- Y2Pt4SnGe3 (P-4m2): r²SCAN unit-cell volume 190.7 Å³, number of formula units Z 1
- AgAuTe4 (P2/c): r²SCAN cell volume (12 atoms) 353.2 Å³, volume per atom 29.43 Å³
- ScSn2Ge (Cmcm): GGA-PBEsol conventional cell volume (16 atoms) 356.7 Å³, volume per atom 22.30 Å³
- fcc Cu: GGA-PBE unit cell volume 47.76 Å³, number of atoms in the cell 4
- ordered Mg0.4Cd0.6Se0.1S0.3Te0.6 (C2): r²SCAN volume of the unit cell 1231 Å³, number of atoms in the cell 40
- H4CdZnO4 (P2/m): r2SCAN+D3(BJ) cell volume 88.09 Å³, number of atoms in the cell 10
- hexagonal La2O2S: GGA-PBEsol unit-cell volume 95.96 Å³, number of atoms in the cell 5
- CdS (R3m): Stillinger-Weber (force field) unit cell volume (hexagonal axes, 30 atoms) 744.8 Å³, volume per atom 24.83 Å³
- rock-salt ScN: CHGNet 0.3.0 (machine-learned potential) conventional cell volume 92.51 Å³, number of atoms in the cell 8
- MnPd2F6 (Cmmm): r2SCAN+U volume of the conventional unit cell 494.6 Å³, number of formula units Z 4, volume per atom 13.74 Å³
- CrFe2ScN (P4/mmm): HSE (remark: doubtful) conventional cell volume (Z = 1) 67.53 Å³, volume per atom 13.51 Å³
- ZrSn2TiTe8 (C2/m): r2SCAN+D3(BJ) unit cell volume 754.0 Å³, number of formula units Z 2